Sr3Pt7Au2 [R-3m] / r2SCAN / bare intraband plasma frequency ħω_p: 3.16 eV / lowest principal unscreened plasma frequency: 2.80 eV / −Re(ε)/Im(ε) at a wavelength of 633 nm: 0.27 / solar-weighted absorptance of an optically thick sample: 40 % / VLT (10 nm film): 24 % / width of the hyperbolic frequency range: 0.00 eV
Ti3NbZn2 [P4/mmm] / r2SCAN / bare intraband plasma frequency ħω_p: 2.66 eV / lowest principal unscreened plasma frequency: 1.77 eV / lowest plasmon energy: 16.88 eV / solar-weighted absorptance of an optically thick sample: 42 % / VLT (10 nm film): 20 % / width of the hyperbolic frequency range: 0.00 eV
Pd2Pt4In2B [I4/mmm] / r2SCAN / bare intraband plasma frequency ħω_p: 3.99 eV / lowest principal unscreened plasma frequency: 3.62 eV / lowest plasmon energy: 21.19 eV / −Re(ε)/Im(ε) at a wavelength of 633 nm: 0.35 / solar-weighted absorptance of an optically thick sample: 40 % / VLT (10 nm film): 21 %
YScNb2Ge2 [P4mm] / r2SCAN / bare intraband plasma frequency ħω_p: 3.55 eV / lowest principal unscreened plasma frequency: 2.36 eV / lowest plasmon energy: 16.82 eV / solar-weighted absorptance of an optically thick sample: 48 % / VLT (10 nm film): 22 % / width of the hyperbolic frequency range: 0.00 eV
MgPd2Te [P4/mmm] / r2SCAN / bare intraband plasma frequency ħω_p: 6.12 eV / lowest principal unscreened plasma frequency: 5.59 eV / lowest plasmon energy: 14.85 eV / −Re(ε)/Im(ε) at a wavelength of 633 nm: 0.13 / solar-weighted absorptance of an optically thick sample: 41 % / VLT (10 nm film): 37 %
La4CuIn [C2/c] / r2SCAN / bare intraband plasma frequency ħω_p: 2.27 eV / lowest principal unscreened plasma frequency: 1.77 eV / lowest plasmon energy: 11.36 eV / −Re(ε)/Im(ε) at a wavelength of 633 nm: 0.48 / solar-weighted absorptance of an optically thick sample: 34 % / VLT (10 nm film): 24 %
BaRh2SnP [I4mm] / r2SCAN / bare intraband plasma frequency ħω_p: 3.38 eV / lowest principal unscreened plasma frequency: 2.53 eV / lowest plasmon energy: 8.85 eV / solar-weighted absorptance of an optically thick sample: 52 % / VLT (10 nm film): 32 % / width of the hyperbolic frequency range: 0.00 eV
CaCo4Sn6 [I-42m] / r2SCAN / bare intraband plasma frequency ħω_p: 2.50 eV / lowest principal unscreened plasma frequency: 1.97 eV / lowest plasmon energy: 14.89 eV / solar-weighted absorptance of an optically thick sample: 51 % / VLT (10 nm film): 19 % / width of the hyperbolic frequency range: 0.00 eV
HfIrAl [P-62m] / r2SCAN / bare intraband plasma frequency ħω_p: 3.76 eV / lowest principal unscreened plasma frequency: 2.67 eV / lowest plasmon energy: 18.08 eV / solar-weighted absorptance of an optically thick sample: 47 % / VLT (10 nm film): 20 % / width of the hyperbolic frequency range: 0.00 eV
HfIr2 [C2/m] / r2SCAN / bare intraband plasma frequency ħω_p: 4.54 eV / lowest principal unscreened plasma frequency: 3.88 eV / lowest plasmon energy: 14.78 eV / solar-weighted absorptance of an optically thick sample: 43 % / VLT (10 nm film): 19 % / width of the hyperbolic frequency range: 0.00 eV
Ag4Zn3Al [I4/mmm] / r2SCAN / bare intraband plasma frequency ħω_p: 8.63 eV / lowest plasmon energy: 10.24 eV / −Re(ε)/Im(ε) at a wavelength of 633 nm: 0.94 / solar-weighted absorptance of an optically thick sample: 21 % / VLT (10 nm film): 25 % / width of the hyperbolic frequency range: 0.00 eV
Pd4SbAs [Cmc21] / r2SCAN / bare intraband plasma frequency ħω_p: 2.98 eV / lowest principal unscreened plasma frequency: 2.90 eV / lowest plasmon energy: 16.73 eV / −Re(ε)/Im(ε) at a wavelength of 633 nm: 0.29 / solar-weighted absorptance of an optically thick sample: 39 % / VLT (10 nm film): 26 %
AgZn8 [I4/mmm] / r2SCAN / bare intraband plasma frequency ħω_p: 9.44 eV / lowest principal unscreened plasma frequency: 9.13 eV / lowest plasmon energy: 11.53 eV / −Re(ε)/Im(ε) at a wavelength of 633 nm: 2.9 / solar-weighted absorptance of an optically thick sample: 11 % / VLT (10 nm film): 21 %
Ba2PdSi3 [Fmmm] / r2SCAN / bare intraband plasma frequency ħω_p: 2.68 eV / lowest principal unscreened plasma frequency: 1.45 eV / lowest plasmon energy: 11.50 eV / solar-weighted absorptance of an optically thick sample: 57 % / VLT (10 nm film): 54 % / width of the hyperbolic frequency range: 0.00 eV
Ca3Rh2Ag [P4/mmm] / r2SCAN / bare intraband plasma frequency ħω_p: 4.81 eV / lowest principal unscreened plasma frequency: 4.07 eV / lowest plasmon energy: 10.54 eV / −Re(ε)/Im(ε) at a wavelength of 633 nm: 0.97 / solar-weighted absorptance of an optically thick sample: 32 % / VLT (10 nm film): 40 %
Mg5TiZn6 [Cmmm] / r2SCAN / bare intraband plasma frequency ħω_p: 4.32 eV / lowest principal unscreened plasma frequency: 4.06 eV / lowest plasmon energy: 12.60 eV / −Re(ε)/Im(ε) at a wavelength of 633 nm: 0.39 / solar-weighted absorptance of an optically thick sample: 30 % / VLT (10 nm film): 14 %
CoRhIr2 [I4/mmm] / r2SCAN / bare intraband plasma frequency ħω_p: 6.45 eV / lowest principal unscreened plasma frequency: 5.94 eV / −Re(ε)/Im(ε) at a wavelength of 633 nm: 0.51 / solar-weighted absorptance of an optically thick sample: 24 % / VLT (10 nm film): 8 % / width of the hyperbolic frequency range: 0.00 eV
Zn5Al4 [I4/mmm] / r2SCAN / bare intraband plasma frequency ħω_p: 10.97 eV / lowest principal unscreened plasma frequency: 10.68 eV / lowest plasmon energy: 14.17 eV / −Re(ε)/Im(ε) at a wavelength of 633 nm: 0.60 / solar-weighted absorptance of an optically thick sample: 12 % / VLT (10 nm film): 10 %
La3Ir2O [C2/c] / r2SCAN / bare intraband plasma frequency ħω_p: 1.95 eV / lowest principal unscreened plasma frequency: 1.73 eV / lowest plasmon energy: 12.19 eV / solar-weighted absorptance of an optically thick sample: 53 % / VLT (10 nm film): 32 % / width of the hyperbolic frequency range: 0.00 eV
SrAg5Ga2 [Immm] / r2SCAN / bare intraband plasma frequency ħω_p: 5.51 eV / lowest principal unscreened plasma frequency: 4.56 eV / lowest plasmon energy: 8.11 eV / −Re(ε)/Im(ε) at a wavelength of 633 nm: 1.2 / solar-weighted absorptance of an optically thick sample: 26 % / VLT (10 nm film): 37 %
ScAg2Al [Fm-3m] / r2SCAN / bare intraband plasma frequency ħω_p: 4.83 eV / lowest plasmon energy: 12.52 eV / −Re(ε)/Im(ε) at a wavelength of 633 nm: 0.40 / solar-weighted absorptance of an optically thick sample: 46 % / VLT (10 nm film): 39 % / avg. Im ε_inter for λ from 800 to 2500 nm: 19
Mo2CrGe [P4_2/mmc] / r2SCAN / bare intraband plasma frequency ħω_p: 4.36 eV / lowest plasmon energy: 21.85 eV / solar-weighted absorptance of an optically thick sample: 39 % / VLT (10 nm film): 15 % / width of the hyperbolic frequency range: 0.00 eV / avg. Im ε_inter for λ from 800 to 2500 nm: 47
Sc4Pd7Ga6 [Im-3m] / r2SCAN / bare intraband plasma frequency ħω_p: 3.18 eV / lowest plasmon energy: 13.68 eV / −Re(ε)/Im(ε) at a wavelength of 633 nm: 0.39 / solar-weighted absorptance of an optically thick sample: 40 % / VLT (10 nm film): 36 % / avg. Im ε_inter for λ from 800 to 2500 nm: 48
BaCrCoP2 [I-4m2] / r2SCAN / bare intraband plasma frequency ħω_p: 2.00 eV / lowest principal unscreened plasma frequency: 1.23 eV / lowest plasmon energy: 12.86 eV / solar-weighted absorptance of an optically thick sample: 60 % / VLT (10 nm film): 36 % / width of the hyperbolic frequency range: 0.00 eV
BaAuZn3 [I4mm] / r2SCAN / bare intraband plasma frequency ħω_p: 4.57 eV / lowest principal unscreened plasma frequency: 3.85 eV / lowest plasmon energy: 9.79 eV / −Re(ε)/Im(ε) at a wavelength of 633 nm: 0.53 / solar-weighted absorptance of an optically thick sample: 31 % / VLT (10 nm film): 25 %
BaAl [R-3m] / r²SCAN+rVV10 / bare intraband plasma frequency ħω_p: 1.58 eV / lowest principal unscreened plasma frequency: 1.48 eV / lowest plasmon energy: 9.11 eV / −Re(ε)/Im(ε) at a wavelength of 633 nm: 0.14 / solar-weighted absorptance of an optically thick sample: 53 % / VLT (10 nm film): 41 %
Sc5Se6 [C2/m] / r2SCAN / bare intraband plasma frequency ħω_p: 3.90 eV / lowest principal unscreened plasma frequency: 3.52 eV / lowest plasmon energy: 1.70 eV / spectral width of the transmission window above the plasmon: 0.00 eV / solar-weighted absorptance of an optically thick sample: 59 % / VLT (10 nm film): 82 %
Sn3As [Pmm2] / r²SCAN+rVV10 / bare intraband plasma frequency ħω_p: 6.29 eV / lowest principal unscreened plasma frequency: 5.40 eV / lowest plasmon energy: 14.69 eV / −Re(ε)/Im(ε) at a wavelength of 633 nm: 0.85 / solar-weighted absorptance of an optically thick sample: 25 % / VLT (10 nm film): 14 %
Mg2ZrZn4 [Immm] / r2SCAN / bare intraband plasma frequency ħω_p: 4.63 eV / lowest principal unscreened plasma frequency: 3.51 eV / lowest plasmon energy: 13.65 eV / −Re(ε)/Im(ε) at a wavelength of 633 nm: 0.25 / solar-weighted absorptance of an optically thick sample: 35 % / VLT (10 nm film): 21 %
Hf3Zr [P6_3/mmc] / r2SCAN / bare intraband plasma frequency ħω_p: 4.04 eV / lowest principal unscreened plasma frequency: 3.92 eV / lowest plasmon energy: 9.12 eV / solar-weighted absorptance of an optically thick sample: 41 % / VLT (10 nm film): 17 % / width of the hyperbolic frequency range: 0.00 eV
Ag7Sb [Fm-3m] / r2SCAN / bare intraband plasma frequency ħω_p: 6.02 eV / −Re(ε)/Im(ε) at a wavelength of 633 nm: 1.9 / solar-weighted absorptance of an optically thick sample: 21 % / VLT (10 nm film): 35 % / avg. Im ε_inter for λ from 800 to 2500 nm: 59
YSc3Ni8 [P3m1] / r2SCAN / bare intraband plasma frequency ħω_p: 2.46 eV / lowest principal unscreened plasma frequency: 2.16 eV / lowest plasmon energy: 9.44 eV / −Re(ε)/Im(ε) at a wavelength of 633 nm: 0.19 / solar-weighted absorptance of an optically thick sample: 36 % / VLT (10 nm film): 18 %